[r²SCAN] Zn₁₁Zr (#221): formation energy = -0.17 eV per atom
[r²SCAN] A15 Cr₃Si: formation energy = -0.16 eV per atom [lab value: formation enthalpy = -138.1 kJ/mol (A15)]
[r²SCAN+U+rVV10] Rb2MnCl4 (I4/mmm): formation energy = -2.03 eV per atom
[SevenNet-0+D3(BJ) (machine-learned potential)] Mg₂Mn₂S₃Se (#8): formation energy = -1.00 eV per atom